Computed values

| compound | space group | case | theory | remark | result | expt. |
|---|---|---|---|---|---|---|
| VCoSi | F-43m | (001) in-plane biaxial strain of +2.4% | PET-OMat-S (machine-learned potential) | - | minimum optical phonon frequency ω_min at the Γ point (imaginary modes negative) 271.1 cm^-1; isotropic average of the lattice thermal conductivity tensor at 300 K 37.75 W/m·K; κ_L (⊥ c, 300 K) 36.41 W/m·K; lattice thermal conductivity in the c direction at 300 K 40.42 W/m·K; orientation-averaged phonon thermal conductivity at 300 K for isotopically pure material 38.21 W/m·K | - |
| CsKCdF4 | I4mm | - | r²SCAN | - | volume per atom 19.7 A^3/atom | - |
| SrCaSn3 | Cmcm | - | r²SCAN | - | magnitude of the Ca quadrupole coupling constant 0.548 MHz; highest-frequency Ca NQR line 0.113 MHz | - |
| Cu2Ga2STe3 | C2 | - | GGA-PBEsol | - | volume per atom 24.4 A^3/atom | - |
| ScNi3Si2 | Pmmn | - | r²SCAN | - | magnetic moment per atom 0.00 μB/atom | - |
| LaAu2Si | Cmcm | - | r²SCAN | - | ħω_p (intraband, unscreened) 3.86 eV; minimum unscreened plasma energy over polarizations 3.39 eV; lowest plasmon energy 12.99 eV; total solar absorptance of an opaque surface 45 %; light transmittance τ_v of a 10 nm layer 21 %; hyperbolic spectral bandwidth Δ(ħω) 0.00 eV | - |
| Zr6FeTe2 | P-62m | - | r²SCAN | - | number of 5p electrons per tellurium atom in filled states 4.2; occupied Te 5p band center relative to the Fermi level -5.14 eV | - |
| corundum-type In2O3 | R-3c | at 600 K | r²SCAN | - | 50% thermal conductivity accumulation frequency 59 cm^-1; 90% thermal conductivity accumulation frequency 173 cm^-1 | - |
| La2Ag4Al5 | Fmmm | - | r²SCAN | - | number of 5d electrons per lanthanum atom in filled states 2.2; occupied La 5d band center relative to the Fermi level -2.39 eV; number of 4f electrons per lanthanum atom in filled states 0.2; occupied La 4f band center relative to the Fermi level -1.78 eV; number of 4d electrons per silver atom in filled states 9.7; occupied Ag 4d band center relative to the Fermi level -5.83 eV | - |
| D03 Cu3Al | - | +0.75% [111] uniaxial strain | r²SCAN | without LO-TO splitting | ω_max(Γ) 302 cm^-1 | - |
| SnNb3(PO4)6 | R3 | - | r²SCAN | has imaginary modes; without LO-TO splitting | ω_max(Γ) 1244 cm^-1 | - |
| SrPdAsO6 | P312 | - | r²SCAN | - | ħω_p (intraband, unscreened) 0.61 eV; minimum unscreened plasma energy over polarizations 0.48 eV; lowest plasmon energy 1.10 eV; transparency bandwidth above the plasmon resonance 0.00 eV; total solar absorptance of an opaque surface 81 %; light transmittance τ_v of a 10 nm layer 88 % | - |
| Ti6TaIr5 | Cmmm | - | r²SCAN | - | tantalum electric field gradient (V_zz) 9.93 ×10²¹ V/m²; (V_xx − V_yy)/V_zz at the Ta site 0.32; magnitude of the Ta quadrupole coupling constant 761 MHz; highest-frequency Ta NQR line 161 MHz | - |
| Y5AsTe4 | I4/mmm | - | r2SCAN+rVV10 | - | density of states at the Fermi level 0.40 per eV per atom | - |
| NpCl6 | R-3 | - | r2SCAN+rVV10 | - | chlorine electric field gradient (V_zz) 7.59 ×10²¹ V/m²; (V_xx − V_yy)/V_zz at the Cl site 0.02; magnitude of the Cl quadrupole coupling constant 15.0 MHz; highest-frequency Cl NQR line 7.50 MHz | - |
| Ca2RuH6 | Fm-3m | holes | r2SCAN with spin–orbit coupling | The holes are so heavy that they may hop rather than move in bands, which the calculation assumes | Seebeck coefficient (1e+18 cm⁻³ doping, 600 K) 902 uV/K; Seebeck coefficient (1e+19 cm⁻³ doping, 600 K) 704 uV/K; Seebeck coefficient (1e+20 cm⁻³ doping, 600 K) 505 uV/K; Seebeck coefficient (1e+21 cm⁻³ doping, 600 K) 307 uV/K | - |
| Sc3RhO6 | R-3 | missing O atom | r2SCAN, against HSE06's band edges | - | E_C − E_D of the O vacancy 2.49 eV; depth of the defect's deepest level from the nearer band edge 1.37 eV | - |
| Heusler TiFe2Sn | Fm-3m | - | PET-OMat-S (machine-learned potential) | without LO-TO splitting | ω_max(Γ) 254 cm^-1 | - |
| Hf2Pd2AlBi | I-42d | - | r2SCAN shifted to the HSE06 gap with spin–orbit coupling | - | n(E ⊥ c) at 589 nm 4.90; real part of the refractive index for E ∥ c at 589 nm 5.21 | - |
| RbTlNbBr6 | C2/c | - | r2SCAN+rVV10 shifted to the HSE06 gap | - | refractive index at 589 nm for light polarized at 30° to a 1.89; index of refraction at 589 nm for light polarized 29° from the c-axis 1.96; refractive index at 589 nm for light polarized along b 2.02 | - |
| Cu4Zn4Al | I4/mmm | - | r²SCAN | - | density of states at the Fermi level 0.23 per eV per atom | - |
| GdZnPO | R-3m | - | r²SCAN | - | calculated energy gap 1.35 eV | - |
| matlockite-type SrBrF | - | evaluated at temperature T = 300 K | r²SCAN | - | grain-interior phonon thermal conductivity parallel to a at 100 nm grain size 2.9 W/m·K; b-axis lattice thermal conductivity of a single 100 nm grain 2.9 W/m·K; lattice contribution to the thermal conductivity along c within one grain of size 100 nm 1.6 W/m·K | - |
| B2 AlIr | Pm-3m | - | GGA-PBEsol | - | a 2.991 Å; volumetric mass density 13.61 g/cm3; mean nearest-neighbor separation 2.590 Å; average distance from Al to its 8 nearest neighbors 2.590 Å | a = 2.977 Å (B2), density 13.709 g/cm³ (X-ray) |
| Y6AuS5 | C2/m | - | r²SCAN | metallic, and in good metals electrons carry most of the heat | ratio of bulk to shear moduli (K/G) 1.72; longitudinal sound velocity 5.24 km s⁻¹; transverse elastic wave velocity v_t 3.00 km s⁻¹; v_m 3.33 km s⁻¹; Debye temperature T_D 354 K; theoretical minimum κ_L 0.80 W/m·K | - |
| N3S4O2F | P21/c | - | r2SCAN+rVV10 | - | number of 2p electrons per fluorine atom in filled states 5.3; barycentre of the filled part of the F 2p band referenced to the valence band edge E_v -5.98 eV | - |
| NaLiPo | Pnma | - | r2SCAN+rVV10 | - | nearest-neighbour Li–Po distance 2.88 Å; nearest-neighbour Na–Po distance 3.22 Å | - |
| Ti3Rh4Ga | Pmma | - | r²SCAN | - | gallium electric field gradient (V_zz) -1.16 ×10²¹ V/m²; (V_xx − V_yy)/V_zz at the Ga site 0.27; magnitude of the Ga quadrupole coupling constant 4.79 MHz; highest-frequency Ga NQR line 2.42 MHz | - |
| GdGe39AsSe32S7 | P1 | - | r²SCAN | - | enthalpy of formation -0.21 eV/atom | - |
| Mg2Co2Si | P4/mbm | - | r²SCAN | - | number of 3d electrons per cobalt atom in filled states 8.1; occupied Co 3d band center relative to the Fermi level -2.36 eV; number of 3p electrons per silicon atom in filled states 3.5; occupied Si 3p band center relative to the Fermi level -4.21 eV | - |
| AgZnIn4 | P4/mmm | - | r²SCAN | - | hyperbolic spectral bandwidth Δ(ħω) 0.00 eV; mean imaginary dielectric constant ε₂ due to interband transitions at wavelengths of 800 to 2500 nm 48 | - |
| Ba2PO3N | Pnma | electrons | HSE06 with spin–orbit coupling | - | Seebeck coefficient (1e+18 cm⁻³ doping, 300 K) -601 uV/K; Seebeck coefficient (1e+19 cm⁻³ doping, 300 K) -404 uV/K; Seebeck coefficient (1e+20 cm⁻³ doping, 300 K) -214 uV/K; Seebeck coefficient (1e+21 cm⁻³ doping, 300 K) -68 uV/K | - |